Simulation summary

We ran DFT-HSE06 on trigonal At2Lu2Pb (P-3m1) and found that its computed least direct gap is 1.14 eV and its computed band gap with spin-orbit coupling is 0.00 eV.
We ran r2SCAN shifted to the HSE06 gap on hexagonal AlLa3MgS7 (P6_3) and found that its refractive index at 589 nm (across c) is 2.54 and its refractive index at 589 nm (along c) is 2.50.
We ran DFT-PBEsol on triclinic Pd4Sb4Zr3 (P1) and found that its density of states within about 0.4 eV of the Fermi level is 0.363 states/eV per atom.
We ran DFT-r2SCAN on monoclinic AgMn2Se6Tl3 (C2/m) and found that its states at the Fermi level is 0.45 per eV per atom.
We ran DD-RSH-CAM on a barium-on-zinc antisite defect (Ba(Zn)) in trigonal Ba3Nb2O9Zn (P-3m1) and found that its transition level above valence band (+2/0) is 2.21 eV and its transition level below conduction band (+2/0) is 3.16 eV.
We ran MS0 on tetragonal MgRhZr2 (P4mm) (pressure: 3 GPa) and found that its volume is 19.0 Å³/atom.
We ran r2SCAN+rVV10 on tetragonal Ga3Rb (I-4m2) and found that its volume is 24.2 Å³/atom.
When orthorhombic Se5V (Cmcm) is calculated with r2SCAN+rVV10, the vibrational free energy (50 K) is 29 meV/atom, the vibrational free energy (100 K) is 25 meV/atom, the vibrational free energy (200 K) is 4 meV/atom, the vibrational free energy (298 K) is -28 meV/atom, the vibrational free energy (600 K) is -169 meV/atom and the vibrational free energy (1000 K) is -415 meV/atom.